First-principles data

| Compound | Space group | Case | Theory | Result |
|---|---|---|---|---|
| monoclinic Bi2InSbTe6 | Cm | nanosheet, 2 layers | PBE+D3(BJ) | cleaving energy 0.46 J/m² |
| vacancy-ordered double perovskite cesium hexabromostannate | - | - | DFT-PBEsol | minimum optical phonon frequency ω_min at the Γ point (imaginary modes negative) 30.23 cm-1 |